DFT results

KAsF6 (space group R-3, no. 148) by HSE06 hybrid DFT => computed direct band gap 8.42 eV
ZrS (space group I41md, no. 109) by r2SCAN meta-GGA => computed direct band gap 0.21 eV